{"formula": "RbCu4Se3", "sg": "P4/mmm", "xc": "r²SCAN", "cell volume V (Z = 1) [Å³]": 161.8}
{"formula": "WNbGeSi3", "sg": "P4/mmm", "xc": "HSE06", "cell volume V [Å³]": 171.3, "number of atoms in the cell": 12}
{"formula": "SrCaHfTiO6", "sg": "F-43m", "xc": "PBEsol", "cell volume V [Å³]": 501.9, "number of formula units Z": 4}
{"formula": "CsAuTeSe2", "sg": "C2/m", "xc": "r2SCAN+rVV10", "cell volume V (Z = 4) [Å³]": 665.6, "volume per atom [Å³]": 33.28}